formula  symmetry  functional  result
BaCa3Pt6Cu2  R3m  MACE-MPA-0 (machine-learned potential)  unit cell volume (hexagonal axes) 694.6 Å³; number of formula units Z 3
B1 LiCl  -  PET-MAD-S 1.6 (machine-learned potential)  unit cell volume (Z = 4) 134.2 Å³
BaSrHf2O6  P4/mmm  LDA  unit cell volume 136.5 Å³; number of formula units Z 1
SrIr5Ge3  P2_1/m  r2SCAN  unit cell volume (18 atoms) 297.0 Å³; volume per atom 16.50 Å³